DFT results

formula & space group & method & energy above hull (E$_{hull}$) [meV/atom] & cohesion energy [eV/atom] & density of states at the Fermi energy [per eV per atom] & unenhanced Sommerfeld coefficient γ [mJ/(mol K²)] & crystallographic density D$_x$ [g/cc] \\
\hline
TiNi4Al3 & P4/mmm & r2SCAN meta-GGA & 24 & 4.89 & 0.53 & 10.00 & 6.21 \\